Simulation summary

PET-OMat-S (machine-learned potential) gives Yb2AgPtSb2 (ytterbium silver platinum antimonide) (space group P-4m2) a highest Gamma-point phonon wavenumber of the calculated cell of 156.4 1/cm and a mixing energy relative to YbPtSb and YbAgSb in the F-43m structure of -1.279 meV per atom. PBEsol gives La8AgAuAl2 intermetallic (space group I4/mmm) (remark: doubtful: the cells may differ in a second way, such as a distortion that only some of them made, so their differences needn't come from the stated change) a highest Gamma-point phonon wavenumber of the calculated cell of 224.6 1/cm.